First-principles data

When CoMgF4 [I4_1md] is calculated with r2SCAN+U, the splitting between the lowest CB and the next like-spin CB is 0.81 eV, the effective hole mass is 16 m₀, the effective hole mass for density of states calculations is 12 m₀, the effective density of states in the valence band at 300 K is 1.1e+21 cm^-3 and the energy separation to the next valence band of the same spin is 0.11 eV.

When UGaF6 [Fm-3m] is calculated with r2SCAN+U, the splitting between the lowest CB and the next like-spin CB is 0.00 eV, the effective hole mass is 4.9 m₀, the effective hole mass for density of states calculations is 9.1 m₀, the effective density of states in the valence band at 300 K is 6.9e+20 cm^-3 and the energy separation to the next valence band of the same spin is 0.01 eV.